Formula, Space group, Case, Method, Result
GeSiO4, "Cmmm, No. 65", biaxially strained by -1% in the (001) plane, PBEsol on HSE06 bands + SOC, "electron mobility (directional average, 300 K) 363.4 cm2/V·s; electron mobility (strain-plane average, 300 K) 319.9 cm2/V·s; electron drift mobility at 300 K, perpendicular to the strain plane 450.6 cm2/V·s"
AgAlS2 (silver aluminium sulfide), "P3m1, No. 156", -, PBEsol on HSE06 bands + SOC, "electron mobility (directional average, 300 K) 67.23 cm2/V·s; basal-plane component of the electron mobility tensor at 300 K 60.81 cm2/V·s; electron mobility μ_e in the c direction at 300 K 80.05 cm2/V·s"